Computed values

vdW-DF3-opt1 predicts that Pt₂S₂SeTe (P1) has a unit cell volume of 118.9 Å³ and a number of formula units Z of 1.
AM05 gives Ba2BiTaO6 (C2/m) a unit cell volume of 312.3 Å³ and a number of atoms in the cell of 20.
HSEsol predicts that Pd5Mg (P-62m) has a unit cell volume of 88.18 Å³ and a number of formula units Z of 1.
PBEsol gives niobium tin carbide MAX phase (P6₃/mmc) a unit cell volume of 124.3 Å³, a number of formula units Z of 2 and a volume per atom of 15.53 Å³.
r2SCAN gives Ag₂HfO₃ (P6₃22) a unit cell volume of 359.3 Å³, a number of formula units Z of 4 and a volume per atom of 14.97 Å³.
LDA predicts that NbGa₂ (P6/mmm) has a unit cell volume of 46.17 Å³, a number of formula units Z of 1 and a volume per atom of 15.39 Å³.
PET-OMat-S (machine-learned potential) predicts that CrCo₂PdN (P4/mmm) has a unit cell volume (Z = 1) of 55.32 Å³.
r2SCAN predicts that Cs₂CeI₆ (P-3m1) has a unit cell volume (Z = 1) of 431.3 Å³ and a volume per atom of 47.93 Å³.
r2SCAN predicts that WCrCo (Imma) has a unit cell volume (12 atoms) of 146.8 Å³.
r2SCAN+rVV10 gives C15H9ClO (P21) a unit cell volume of 524.7 Å³ and a number of atoms in the cell of 52.
r2SCAN+rVV10 predicts that Li₄Ra₃Bi₄ (Immm) has a unit cell volume of 704.7 Å³, a number of formula units Z of 2 and a volume per atom of 32.03 Å³.
r2SCAN predicts that CaMgAu₂ (P4/mmm) has a unit cell volume (4 atoms) of 81.74 Å³ and a volume per atom of 20.44 Å³.
HSE06 gives BaLa₂ZnTe₅ (I4/mcm) a unit cell volume (Z = 4) of 1200 Å³.
r2SCAN gives KTlSe (P2₁/m) a unit cell volume of 209.5 Å³ and a number of formula units Z of 2.
HSE12s+SOC gives InAuSb₂ (Pmm2) a unit cell volume of 99.16 Å³ and a number of formula units Z of 1.
r2SCAN gives TaCo₂Au (P4/mmm) a unit cell volume (4 atoms) of 55.00 Å³ and a volume per atom of 13.75 Å³.
MACE-MPA-0 (machine-learned potential) predicts that ordered Cd₀.₅Mg₀.₅S (R3m) has a unit cell volume (hexagonal axes) of 592.8 Å³, a number of atoms in the cell of 24 and a volume per atom of 24.70 Å³.
MACE-MPA-0 (machine-learned potential) predicts that NaGeSb (P6₃mc) has a unit cell volume of 166.8 Å³, a number of formula units Z of 2 and a volume per atom of 27.79 Å³.
r2SCAN+U gives Na₂ZnMn₂O₆ (C2/m) a unit cell volume of 240.0 Å³ and a number of formula units Z of 2.
MACE-MPA-0 (machine-learned potential) gives Cs2KZrOH5 (I4mm) a unit cell volume of 423.0 Å³ and a number of formula units Z of 2.
r2SCAN gives ordered Hf₀.₅Zr₀.₅AuGa (P-6m2) a unit cell volume (6 atoms) of 110.1 Å³.
r2SCAN+rVV10 predicts that CoGaSe₃ (Pmc2₁) has a unit cell volume of 425.8 Å³ and a number of atoms in the cell of 20.
PET-OMat (a learned potential that was trained on PBE), at its own relaxed structure and not DFT's gives Fe2P-type Pd₂Ge a unit cell volume of 138.6 Å³, a number of atoms in the cell of 9 and a volume per atom of 15.40 Å³.
r2SCAN+rVV10+SOC predicts that Rb2ZrClI2Br3 (Fmm2) has a unit cell volume (36 atoms) of 1281 Å³ and a volume per atom of 35.60 Å³.